1. CuMnSb (space group I-4m2): DFT-PBEsol unit-cell volume 106.9 Å³, number of atoms in the cell 6, volume per atom 17.82 Å³
2. InAlN2 (space group P3m1): PET-OMAD-S (machine-learned potential) unit-cell volume 51.68 Å³, number of atoms in the cell 4
3. Ti3Nb2Ge3 (space group P63/mcm): DFT (r2SCAN) unit-cell volume (16 atoms) 268.0 Å³, volume per atom 16.75 Å³
4. LiBiTe2 (space group I41/amd): PET-OMat-S (machine-learned potential) unit-cell volume 482.5 Å³, number of formula units Z 4